Computed values

Crystal; Space group; Functional; Remark; Result
Ce2Ni4Ga3; C2/m; DFT (r2SCAN); the magnetic order is undecided; magnetic moment 0.00 μB/formula unit
ZnYPO; No. 129; r2SCAN+rVV10; -; total spin moment per formula unit 0.00 μB
CoCuMn2Se4; No. 111; rSCAN; another spin order may be lower; total magnetic moment 10.0 μB/formula unit
AcCrAsH; P4/nmm; DFT (r2SCAN); -; magnetic moment 0.00 μB per formula unit
Zn3O; No. 7; DFT (r2SCAN); -; total magnetic moment 0.00 μB per formula unit
WCl4; No. 43; DFT (r2SCAN); -; total spin moment 0.00 μB/formula unit
PdNaKTe2; No. 59; DFT (r2SCAN); -; magnetic moment 0.00 μB/formula unit
Sn2IrLi; No. 225; DFT (r2SCAN); -; total magnetic moment 0.00 μB/formula unit
Fe9O10; P-1; vdW-DF-C09; not the ground state; net magnetic moment 37.78 μB per formula unit
Zn7Mg8BaSi16P32; No. 81; LAK; -; net magnetic moment 0.00 μB/formula unit
BeSiB2P4; No. 82; DFT-PBE; -; net magnetic moment 0.00 μB per formula unit
NiCoRu; No. 107; DFT (LDA); "doubtful; another spin order may be lower"; net moment per formula unit 1.42 μB
Ag4Sn3; R-3m; DFT-PBEsol; -; magnetic moment per formula unit 0.00 μB
CsSr2NpO5; Immm; r2SCAN+U; -; net moment per formula unit 0.00 μB
InMnNa2; No. 216; r2SCANh; -; magnetic moment per formula unit 0.09 μB
Pd2CoZr; No. 156; DFT (r2SCAN); the magnetic order is undecided; magnetic moment 0.00 μB/formula unit
MnB; No. 141; HSE12; -; total magnetic moment per formula unit 2.49 μB
V6Ag3O13; C2/m; PBE+U; another spin order may be lower; net moment per formula unit 7.00 μB
RhGdSi3; No. 107; DFT (r2SCAN); -; net magnetic moment 0.00 μB per formula unit
V2Pt3; C2/m; r2SCAN+D4; -; net magnetic moment 0.00 μB per formula unit
RuLiO3; No. 161; hybrid DFT (HSE06); -; total spin moment 0.00 μB/formula unit
Bi2MnTe4; R-3m; RPBE; "it relaxed far from the starting structure; in its own antiferromagnetic order"; magnetic moment 0.00 μB per formula unit
Co4Nd2CaSr; No. 156; DFT (r2SCAN); 4f moments left out; net magnetic moment 0.57 μB/formula unit
SnKRbO3; No. 15; DFT (r2SCAN); -; total magnetization per formula unit 0.00 μB
Sr7Na; No. 225; DFT (r2SCAN); -; magnetic moment 1.57 μB per formula unit
Al2Au3Fe; No. 123; DFT-PBEsol; another spin order may be lower; total magnetization per formula unit 2.75 μB
VCr3Li3O8; No. 12; DFT (r2SCAN); -; net magnetic moment 2.00 μB per formula unit
Co2KS2; No. 139; WC; "doubtful: the result may owe much to the strain of another method's geometry; other calculations of this phase find no net moment"; total magnetic moment per formula unit 4.34 μB
Al2CuSiO6; No. 1; r2SCAN+U; the magnetic order is undecided; total magnetic moment 1.0 μB/formula unit
Cr3BiLi4O8; No. 166; PBE+U; another spin order may be lower; net moment per formula unit 8.99 μB
CuTi11P8; No. 55; DFT (r2SCAN); -; net moment per formula unit 0.00 μB
Mn4CaO9; No. 85; PBE+U; another spin order may be lower; total magnetic moment 12.00 μB per formula unit